DFT results

intermetallic Ta11NbCr4 in Pm-3m, No. 221 was studied in DFT-r2SCAN, where its unit cell volume equals 261.9 Å³ and its number of formula units Z equals 1.
LiI in P63mc was studied in r2SCAN+rVV10, where its unit cell volume equals 128.3 Å³, its number of formula units Z equals 2 and its volume per atom equals 32.07 Å³.
Within PET-OMAD-S (machine-learned potential), half-Heusler YPtSb is found to have a unit cell volume of 278.8 Å³ and a number of formula units Z of 4.
Mg2EuAs2 in P-3m1 was studied in DFT-HSE06, where its unit cell volume (5 atoms) equals 123.2 Å³ and its volume per atom equals 24.65 Å³.
intermetallic MgSc2Zn in Cmmm, No. 65 was studied in DFT-r2SCAN, where its unit cell volume equals 167.6 Å³ and its number of formula units Z equals 2.
Within DFT-PBE, intermetallic BaSrZn in I4mm, No. 107 is found to have a unit cell volume of 242.3 Å³ and a number of atoms in the cell of 6.
ordered Mg0.4Zn0.6O in Cm, No. 8 was studied in SevenNet-l3i5 (machine-learned potential), where its unit cell volume equals 246.8 Å³ and its number of atoms in the cell equals 20.
Within DFT-r2SCAN, W2Nb2GeSi7 in P4mm, No. 99 is found to have a unit cell volume of 170.4 Å³, a number of formula units Z of 1 and a volume per atom of 14.20 Å³.
BiSb5Te9 in Cm, No. 8 was studied in PET-OMAD-S+D3(BJ) (machine-learned potential), where its unit cell volume equals 897.9 Å³, its number of atoms in the cell equals 30 and its volume per atom equals 29.93 Å³.
t-Te was studied in PET-OMAD-S+D3(BJ) (machine-learned potential) (remark: doubtful), where its unit cell volume (3 atoms) equals 89.18 Å³.
PtPdSi2 in Pmn21 was studied in DFT-PBE, where its unit cell volume equals 122.1 Å³, its number of formula units Z equals 2 and its volume per atom equals 15.26 Å³.
Within DFT-PBEsol, intermetallic Ag3Rh3Cu6Al4 in Cm, No. 8 is found to have a unit cell volume of 430.8 Å³, a number of atoms in the cell of 32 and a volume per atom of 13.46 Å³.
calcium nickel gallium boride (CaNi2Ga2B) in P4/mmm, No. 123 was studied in DFT-r2SCAN, where its unit cell volume equals 86.46 Å³ and its number of atoms in the cell equals 6.
Within r2SCANh, titanium tin oxide (TiSn7O16) in Immm, No. 71 is found to have a unit cell volume (Z = 2) of 564.0 Å³.
cesium barium rhodium hydride (CsBaRhH6) in F-43m, No. 216 was studied in DFT-r2SCAN, where its unit cell volume equals 586.4 Å³ and its number of formula units Z equals 4.
Within mBEEF, hafnium zirconium tantalum germanide (HfZrTa2Ge2) in I4mm, No. 107 is found to have a unit cell volume of 215.1 Å³ and a number of formula units Z of 2.
bismuth oxide (BiO2) in C2/c, No. 15 was studied in HSE06+D3, where its unit cell volume equals 327.4 Å³ and its number of atoms in the cell equals 24.
LN-type ZnSnO3 was studied in SCAN+rVV10, where its unit cell volume (hexagonal axes, 30 atoms) equals 335.5 Å³.
Within DFT-r2SCAN, Na2ZrGe2O7 in P-1, No. 2 is found to have a unit cell volume (24 atoms) of 322.8 Å³.
potassium magnesium chromium fluoride (K4MgCr2F11) in Pmma, No. 51 was studied in r2SCAN+U, where its unit cell volume equals 532.4 Å³ and its number of formula units Z equals 2.
Y4SnSbSe2 in P2/m was studied in PET-OMat-S (machine-learned potential), where its unit cell volume (8 atoms) equals 217.5 Å³ and its volume per atom equals 27.18 Å³.
Sr5O(PO4)3 in P63/m, No. 176 was studied in DFT-r2SCAN, where its unit cell volume equals 605.2 Å³ and its number of atoms in the cell equals 42.
α-GaAsO4 in P3121 was studied in DFT-HSE06, where its unit cell volume (18 atoms) equals 257.6 Å³.
intermetallic LaMn2Ga2 in I4/mmm, No. 139 was studied in DFT-HSE06 (remark: not the ground state), where its unit cell volume equals 216.4 Å³, its number of atoms in the cell equals 10 and its volume per atom equals 21.64 Å³.